{"compound": "AsAuTe₄", "space_group": "No. 12", "method": "HSE06", "D(E) averaged from about 0.4 eV below to about 0.4 eV above EF [states/eV per atom]": 0.465}
{"compound": "BCr₂", "space_group": "No. 140", "system": "Cl replacing B, 1 in every 8 substituted", "method": "HSE06", "ΔE_sub [eV]": 5.13}
{"compound": "LaAg3P2S8", "space_group": "C2/c", "system": "F on S's site, site 8f at 0.14 0.25 0.31", "method": "HSE06", "transition level ε(+1/−1) measured from the VBM [eV]": 1.53, "transition level ε(+1/−1) measured down from the CBM [eV]": 1.51}
{"compound": "diamond-cubic C", "space_group": "No. 227", "system": "migration of the Cl interstitial, +1 charge state", "method": "HSE06", "3D migration barrier [eV]": 0.87}
{"compound": "PdRhGeO6", "space_group": "P42nm", "method": "r2SCAN", "hole effective mass in the ab plane [m0]": 1.9, "hole effective mass along the c axis [m0]": 2.6}
{"compound": "Cd₄F₆O", "space_group": "No. 137", "method": "r2SCAN", "calculated smallest valence-to-conduction band separation at the same k-point [eV]": 2.52}
{"compound": "AsC₂GeTa₄", "space_group": "No. 187", "method": "r2SCAN", "elastic modulus c11 [GPa]": 360, "elastic modulus c12 [GPa]": 143, "elastic modulus c13 [GPa]": 172, "elastic modulus c33 [GPa]": 389, "elastic modulus c44 [GPa]": 196}
{"compound": "BrClH₂Mn₂O₂", "space_group": "No. 156", "method": "r2SCAN+U+rVV10", "VB1–VB2 splitting in the spin channel of the VBM [eV]": 0.00}
{"compound": "CdS₄Te₂Zn₅", "space_group": "No. 8", "method": "PBEsol", "electron band mass [m0]": 0.13}
{"compound": "SrAg5", "space_group": "P6/mmm", "method": "r2SCAN", "Bader partial charge averaged over Sr sites [e]": 1.44, "Bader partial charge averaged over Ag sites [e]": -0.29}
{"compound": "CsLiNpBr5", "space_group": "C2/c", "method": "r2SCAN+U", "E_f [eV atom⁻¹]": -1.92}
{"compound": "Sc5Pt9Si7", "space_group": "P-6", "method": "r2SCAN", "remark": "metallic, and in good metals electrons carry most of the heat", "B/G ratio": 2.14, "longitudinal wave velocity [km s⁻¹]": 5.16, "transverse elastic wave velocity vt [km s⁻¹]": 2.77, "vm [km s⁻¹]": 3.09, "Debye temperature θD [K]": 365, "minimum lattice contribution to the thermal conductivity [W/(m·K)]": 0.94}
{"compound": "Cd₃MgO₄", "space_group": "No. 47", "system": "(001) in-plane biaxial strain of +3%", "method": "AM05", "mean atomic volume [Å3/atom]": 12.6}
{"compound": "MgS₃Te₂Zn₄", "space_group": "No. 44", "method": "HSE06", "calculated Eg [eV]": 1.95}
{"compound": "BiCrO4", "space_group": "Cmcm", "method": "r2SCAN+U", "net magnetic moment μ [Bohr magnetons per atom]": 0.00}
{"compound": "SrPd₂ (110) (Fd-3m) grown on SiGe (110) (F-43m)", "method": "r2SCAN+rVV10", "shortest nearest-neighbour distance across the interface [angstrom]": 2.33, "dipole potential step across the interface [eV]": -1.10}